Calculated properties

We ran linear response in r²SCAN on rock-salt zirconium nitride [Fm-3m] and found that its electron-phonon coupling constant λ (r2SCAN) is 0.84. Experiment gives it an electron–phonon coupling constant of 0.67.